First-principles data

Q: What does PET-OMat-S (machine-learned potential) give for W$_2$IrNi [Pmm2, orthorhombic] (-3% [100] uniaxial strain)?
A: The lowest optical phonon at the zone centre (negative if imaginary) is 86.76 cm⁻¹.

Q: What does HSE06 + SOC give for electron carriers in BaTaSbO$_6$ [P-31c, trigonal]?
A: The Seebeck coefficient at 300 K (doping 1e+18 per cm³) is -556 μV/K, the Seebeck coefficient at 300 K (doping 1e+19 per cm³) is -359 μV/K, the Seebeck coefficient at 300 K (doping 1e+20 per cm³) is -167 μV/K and the Seebeck coefficient at 300 K (doping 1e+21 per cm³) is -27 μV/K.

Task: estimate the r²SCAN+rVV10 result for EuAtBr [Pnma, orthorhombic].
Answer: formation energy -1.98 eV/atom

Task: estimate the LDA result for ordered Ba$_{0.5}$Sr$_{0.5}$PbO$_2$ [P4/mmm, tetragonal].
Answer: shear modulus (Hill average) 50.58 GPa, Young's modulus (Hill average) 130.6 GPa, Poisson's ratio (Hill average) 0.291, longitudinal speed of sound in a polycrystal 4.544 km/s, transverse speed of sound in a polycrystal 2.467 km/s and elastic Debye temperature 315.2 K

Task: estimate the MACE-MPA-0 (machine-learned potential) result for TcPdO$_4$ [P2$_1$/c, monoclinic] (-1.5% (001) biaxial strain).
Answer: volume 11.3 Å³/atom

Task: estimate the CAM-B3LYP result for MgTl$_2$SiSe$_4$ [I-42m, tetragonal] (+2% (001) biaxial strain).
Answer: computed smallest direct gap 3.627 eV

Task: estimate the r²SCAN+rVV10 result for amorphous Al$_{0.49}$Si$_{0.32}$Hf$_{0.19}$O$_{1.28}$N$_{0.32}$ (remark: a learned potential made the glass; this method failed its lab check; its conductivities tend to be low).
Answer: Allen-Feldman thermal conductivity (100 K) 0.397 W/(m K), Allen-Feldman thermal conductivity (150 K) 0.605 W/(m K), Allen-Feldman thermal conductivity (200 K) 0.765 W/(m K), Allen-Feldman thermal conductivity (250 K) 0.884 W/(m K), Allen-Feldman thermal conductivity (400 K) 1.09 W/(m K) and Allen-Feldman thermal conductivity (500 K) 1.16 W/(m K)

Q: What does bond-order (force field) give for ordered Cd$_{0.75}$Zn$_{0.25}$Te [Amm2, orthorhombic] (-3% [100] uniaxial strain)?
A: The lowest optical phonon at the zone centre (negative if imaginary) is 49.13 cm⁻¹.

Q: What does HSE06 give for CrAsS$_2$ [C2/m, monoclinic]?
A: The density of states within about 0.4 eV of the Fermi level is 0.156 states/eV per atom and the largest spin moment on one atom is 2.886 μB.

Q: What does r²SCAN+U give for Co8(AsPO7)(P2O7)3 [P1]?
A: The density is 4.16 g/cm³ and the energy above competing phases is 7 meV/atom.

Task: estimate the r2SCAN result for Sr$_2$Zn$_2$In [C2/c, monoclinic].
Answer: interband ε2 (0.5 eV) 65, interband ε2 (0.75 eV) 57, interband ε2 (1 eV) 44, interband ε2 (1.25 eV) 37, interband ε2 (1.5 eV) 27 and interband ε2 (2 eV) 12

Q: What does optB86b-vdW give for TaRh$_2$Al$_3$ [P4/mmm, tetragonal]?
A: The volume is 14.4 Å³/atom.